Simulation summary

We ran rMS-RPBEl on HfZrCo2Zn2 (Amm2) (+4.5% shear strain between [010] and [100]) and found that its density of states within about 0.2 eV of the Fermi level is 0.558 states/eV per atom. When Mn4ZnAl (Cmmm) is calculated with LDA, the density of states within about 0.2 eV of the Fermi level is 0.844 states/eV per atom. When Nb (Fd-3m) is calculated with AM05, the density of states within about 0.2 eV of the Fermi level is 0.984 states/eV per atom. We ran r2SCAN on CaCoPdGe$_2$ (I$\bar{4}$m2) and found that its density of states within about 0.2 eV of the Fermi level is 0.442 states/eV per atom, its spin polarisation near the Fermi level is 12.67 % and its largest spin moment on one atom is 1.157 μB. When Ti$_2$VSi$_3$ (Amm2) (-1% equibiaxial strain in (010)) is calculated with LDA (VWN), the density of states within about 0.2 eV of the Fermi level is 0.682 states/eV per atom. We ran HSE06+D3(BJ) on ScTeSe$_4$ (C2/m) and found that its density of states within about 0.2 eV of the Fermi level is 0.370 states/eV per atom. When the (100) CaMg$_2$Cu$_2$ surface (I4/mmm) (8.3 Å slab) is calculated with r2SCAN+D3(BJ)-ATM (remark: doubtful), the density of states within about 0.2 eV of the Fermi level is 0.499 states/eV per atom. When Sc$_2$IrPd (P4/mmm) is calculated with r2SCAN+SOC, the density of states within about 0.2 eV of the Fermi level is 0.426 states/eV per atom. We ran HSE06 on WNbC (P$\bar{3}$m1) and found that its density of states within about 0.2 eV of the Fermi level is 0.326 states/eV per atom. We ran r2SCAN+rVV10 on VCr$_2$InB$_4$ (Pmmm) and found that its density of states within about 0.2 eV of the Fermi level is 0.484 states/eV per atom. We ran PBEsol on BaMgIn$_3$ (I$\bar{4}$m2) and found that its density of states within about 0.2 eV of the Fermi level is 0.326 states/eV per atom. We ran vdW-DF-cx on thallium(I) selenide (P$\bar{3}$m1) (in the In$_2$Se lattice) and found that its density of states within about 0.2 eV of the Fermi level is 0.188 states/eV per atom. We ran WC on Y$_2$Cu$_2$Te (P$\bar{6}$m2) and found that its density of states within about 0.2 eV of the Fermi level is 0.626 states/eV per atom. When TaPt$_2$S$_3$Se$_3$ (P3m1) (-2.4% axial strain along [1$\bar{1}$00] at fixed cross-section) is calculated with LDA, the density of states within about 0.2 eV of the Fermi level is 0.253 states/eV per atom. We ran PBEsol on VIrNi (P63/mmc) and found that its density of states within about 0.2 eV of the Fermi level is 0.968 states/eV per atom, its shear modulus (Hill average) is 119.5 GPa, its Young's modulus (Hill average) is 314.8 GPa, its elastic constant C11 is 478.9 GPa, its elastic constant C12 is 239.8 GPa and its elastic constant C13 is 139.7 GPa. We ran PBEsol on Nb$_2$CuGe (P4/mmm) and found that its density of states within about 0.2 eV of the Fermi level is 0.418 states/eV per atom, its mean Fermi velocity is 5.277 10⁵ m/s, its shear modulus (Hill average) is 52.63 GPa, its Young's modulus (Hill average) is 144.0 GPa, its elastic constant C11 is 204.4 GPa and its elastic constant C12 is 187.8 GPa.